{"compound": "tetragonal Be1 Cd3 Te4", "space_group": "#121", "system": "N_Te center", "method": "DFT-HSE06", "remark": "further charges may be stable", "(+/-) thermodynamic transition level above the valence band edge [eV]": 0.20, "(+/-) thermodynamic transition level below the conduction band edge [eV]": 1.87}
{"compound": "C8H8O2Te2", "space_group": "P-1", "system": "at 3 GPa", "method": "optB88-vdW", "computed VBM–CBM gap [eV]": 0.00}
{"compound": "tetragonal Ir3 P2", "space_group": "#115", "method": "r2SCAN+rVV10", "volume [Å³/atom]": 14.3}
{"compound": "orthorhombic Ga2 Ge1 Ni3", "space_group": "#51", "method": "DFT-r2SCAN", "theoretical density [g/cm^3]": 7.76, "energy above the convex hull of competing phases [meV atom⁻¹]": -5, "E_coh per atom [eV/atom]": 4.28, "DOS at the Fermi level [per eV per atom]": 0.49}